cubic Ba3O6W (Fm-3m) / r²SCANh / calculated band gap 4.0 eV